DFT results

Compound, Symmetry, Functional, Unit cell volume [Å³], Number of atoms in the cell
trigonal Ga4NAs3, "P3m1, trigonal", PBE, 166.8, 8